* Al3InP4 in P3m1, +4.5% shear strain between [0001] and [1-100]: r2SCAN (remark: without LO-TO splitting) highest Γ-point phonon frequency 461 cm^-1
* S4SeZn5 in I-4m2: r2SCAN upper limit of the phonon spectrum 335 cm^-1, highest LO phonon frequency at Γ 335 cm^-1, phonon band center 201 cm^-1, Debye temperature from the mean lattice vibrational frequency 385 K, widest gap in the phonon density of states 25 cm^-1, zero-point energy (ZPE) 37.3 meV/atom